crystal	symmetry	functional	result
Ag2PbS3	Cmc21	r2SCAN	cell volume 610.4 Å³; number of atoms in the cell 24
Ni7Pt4Ta	#2	r2SCAN	cell volume (Z = 1) 153.8 Å³
MnMoO4·H2O	P-1	r²SCAN+U+rVV10	cell volume (18 atoms) 200.9 Å³
Ti2Pd3	Cmcm	MEAM (force field)	cell volume (Z = 4) 305.2 Å³; volume per atom 15.26 Å³
CuAl2AsSe2	I-4m2	PET-MAD-S 1.6 (machine-learned potential)	cell volume 264.6 Å³; number of atoms in the cell 12
PtPdNi2Ge4	Pm	PBEsol	cell volume (Z = 1) 117.3 Å³
chalcopyrite cadmium silicon phosphide	-	HSEsol	cell volume 332.1 Å³; number of formula units Z 4
MgSc2Hf	R-3m	PBEsol	cell volume (hexagonal axes, 12 atoms) 272.9 Å³; volume per atom 22.74 Å³